Formula; Space group; Theory; Formation energy [eV/atom]
Nb3Ru2Au; P4/mmm, #123; r2SCAN; -0.20
Gd3GaO; Pm-3m, #221; r2SCAN; -1.48
MgCd2Zn2Te5; I-4m2; r2SCAN+SOC; -0.64
KLaTe2; R-3m; PBEsol; -1.45
Nb2GaC; R3m; RPA@r2SCAN; -0.61
Ti4AlC2Se; P-6m2, #187; r2SCAN; -0.98
Zn6S2TeSe3; P1, #1; PBEsol; -0.66
Ce2US6; Immm, #71; r2SCAN; -1.96